| Crystal | Space group | System | Method | Result |
|---|---|---|---|---|
| ordered AlAs<sub>0.25</sub>P<sub>0.75</sub> | #156 | - | DFT (LDA) | elastic constant C13 44.68 GPa; elastic constant C33 172.3 GPa; elastic constant C44 35.57 GPa; Poisson's ratio (Hill average) 0.281; Vickers hardness (empirical estimate) 6.662 GPa; longitudinal speed of sound in a polycrystal 7.223 km/s |
| VMn<sub>3</sub>Ge<sub>2</sub>C<sub>2</sub> | #156 | - | DFT (PBEsol) | elastic constant C13 145.9 GPa; elastic constant C33 324.6 GPa; elastic constant C44 122.8 GPa; largest spin moment on one atom 1.718 μB; Poisson's ratio (Hill average) 0.282; longitudinal speed of sound in a polycrystal 6.653 km/s |
| V<sub>2</sub>CrMn | #123 | - | DFT (r2SCAN) | elastic constant C13 130.6 GPa; elastic constant C33 483.4 GPa; elastic constant C44 75.83 GPa; Poisson's ratio (Hill average) 0.312; longitudinal speed of sound in a polycrystal 7.318 km/s; transverse speed of sound in a polycrystal 3.826 km/s |
| Rb2AgCuTe2 | P-6m2 | on the lattice of K2AgCuTe2 | DFT (PBEsol) | elastic constant C13 20.71 GPa; elastic constant C33 38.72 GPa; elastic constant C44 19.07 GPa; Poisson's ratio (Hill average) 0.268; longitudinal speed of sound in a polycrystal 3.445 km/s; transverse speed of sound in a polycrystal 1.940 km/s |
| Cd<sub>3</sub>Mg<sub>3</sub>S<sub>2</sub>Se<sub>4</sub> | #164 | - | DFT (PBEsol) | elastic constant C13 46.85 GPa; elastic constant C33 121.5 GPa; elastic constant C44 40.92 GPa; Poisson's ratio (Hill average) 0.266; longitudinal speed of sound in a polycrystal 4.818 km/s; transverse speed of sound in a polycrystal 2.719 km/s |
| Rb2CaF2I2 | I4/mmm | - | DFT (r2SCAN) | elastic constant C13 6.39 GPa; elastic constant C33 26.35 GPa; elastic constant C44 9.09 GPa; Poisson's ratio (Hill average) 0.229; longitudinal speed of sound in a polycrystal 3.106 km/s; transverse speed of sound in a polycrystal 1.841 km/s |
| KAu<sub>3</sub>S<sub>2</sub> | #164 | - | DFT (PBEsol) | elastic constant C13 10.95 GPa; elastic constant C33 17.30 GPa; elastic constant C44 7.07 GPa; Poisson's ratio (Hill average) 0.336; longitudinal speed of sound in a polycrystal 1.804 km/s; transverse speed of sound in a polycrystal 0.897 km/s |
| IrPdO<sub>2</sub> | #166 | - | DFT (PBEsol) | elastic constant C13 187.5 GPa; elastic constant C33 386.8 GPa; elastic constant C44 37.31 GPa; Drude plasma energy (mean over directions) 2.953 eV; Drude plasma energy (in the basal plane) 3.576 eV; resistivity times mean free path, ρλ (mean over directions) 25.64 10⁻¹⁶ Ω m² |